Calculated properties

| Crystal | Space group | System | Method | Result |
|---|---|---|---|---|
| La₃B₂N₄ | Immm | (001)-oriented surface, top layer La, then 2 N | r2SCAN meta-GGA | E_vac − EF 1.9 eV |
| Mg₂(O₂)F₅ | Cmmm | - | r2SCAN meta-GGA | electron effective mass m* 7.40 m₀ |